Simulation summary

RbTbTe2 in R-3m was studied in r²SCAN+rVV10, where its ΔH_f equals -1.66 eV/atom.

hexagonal Li-Dy-Sn compound LiDySn (10-11) in P63mc, No. 186 (half a plane of Li termination above 2 Sn and LiDy4) was studied in r2SCAN, where its workfunction equals 3.60 eV.

monoclinic NiGeS3 in C2/m, No. 12 was studied in r²SCAN+rVV10, where its average volume per atom equals 20.2 A^3/atom.

Within LDA, hexagonal Ca-Mg-Sc compound CaMg6Sc in P-6m2, No. 187 (constrained to the CaMg6Y lattice) is found to have a DOS within ~0.2 eV of E_F of 0.751 states/eV per atom.

Within PBEsol, Ni2AgIn4 in R-3m (remark: without LO-TO splitting) is found to have a highest phonon wavenumber at q = 0 (without LO–TO splitting) of 195 cm^-1.

Within HSE06, Li4ZrRuO6 in C2 is found to have a calculated E_g of 1.78 eV.

Cr2B in C2/m was studied in r2SCAN, where its elastic constant C11 equals 553 GPa, its elastic constant C12 equals 187 GPa, its elastic constant C13 equals 201 GPa, its elastic constant C22 equals 488 GPa, its elastic constant C23 equals 179 GPa and its elastic constant C33 equals 531 GPa.

chalcopyrite InCuS2 was studied in r2SCAN, where its minimum optical phonon frequency ω_min at the Γ point (imaginary modes negative) equals 71.95 cm^-1, its lattice thermal conductivity (κ_xx + κ_yy + κ_zz)/3 at 300 K equals 8.908 W/m·K, its lattice thermal conductivity κ_⊥ (normal to c) at 300 K equals 8.909 W/m·K, its lattice contribution to the c-axis thermal conductivity at 300 K equals 8.905 W/m·K and its average lattice thermal conductivity of the isotopically pure crystal at 300 K equals 8.943 W/m·K. In experiments on it, the thermal conductivity is 3.7 W/(m K) (chalcopyrite).